r²SCAN predicts that Sr3O2 [#139] has an atomic volume of 22.3 Å³/atom. r²SCAN-L predicts that Mo2NiSi2 [P4/mbm] has an atomic volume of 13.4 Å³/atom.